compound, space group, case, method, remark, result
Pb2CuNpO8, "C2/m, #12", -, r2SCAN, -, energy of formation -1.56 eV per atom
MgNbPd6, Fm-3m, -, r2SCAN, -, volume 15.1 Å³ per atom
Na2Cu2CrS4, "Cm, #8", -, r2SCAN, -, net moment 0.27 μB per atom
HfZrO4, Pc, "Au migration by the interstitial mechanism, ordered ferroelectric, charge +3", HSE06, "r2SCAN's barrier changed by +0.33 eV from the smaller supercell to the larger, so it may not be converged in the cell's size", migration barrier (along [1 0 0]) 2.33 eV
InGa3PSb2As, "Pmm2, #25", -, r2SCAN, -, lowest optical phonon at the zone centre (negative if imaginary) 56.35 cm⁻¹
cubic perovskite BaNbO3, "Pm-3m, #221", T = 600 K, r2SCAN, -, frequency below which heat is carried (50%) 88 cm-1; frequency below which heat is carried (90%) 379 cm-1
C14H20N2O2, "P21/c, #14", -, HSE06, -, computed least direct gap 4.05 eV; computed band gap with spin-orbit coupling 4.05 eV
YMgPdAu, "F-43m, #216", -, r2SCAN, -, "electrons per atom (filled shells, Y 4d) 2.3; band centre from the Fermi level (filled shells, Y 4d) -2.64 eV; electrons per atom (filled shells, Pd 4d) 9.5; band centre from the Fermi level (filled shells, Pd 4d) -2.99 eV; electrons per atom (filled shells, Au 5d) 9.6; band centre from the Fermi level (filled shells, Au 5d) -5.12 eV"
Cd2ZnAs6, "F222, #22", "temperature: 900, bands: hse06, carriers: holes, doping: 19", r2SCAN's bands fitted to HSE06's (with spin-orbit coupling), -, "band gap of the bands used, in HSE06 with spin-orbit coupling 0.96 eV"
CrPd14Au, "P4/mmm, #123", -, r2SCAN, -, states at the Fermi level 1.39 per eV per atom
Rb3Fe(PO4)2, "C2/m, #12", -, r2SCAN+U, -, distance to the next valence band of its spin 0.00 eV
Ba2Pt4In3Sn, P-4m2, -, r2SCAN, -, unscreened plasma energy of free electrons 4.00 eV; least unscreened plasma energy over polarisations 2.47 eV; lowest plasmon 10.78 eV; plasmonic quality −ε1/ε2 at 633 nm 0.65; sunlight absorbed by an opaque piece 37 %; daylight through a 10 nm film 37 %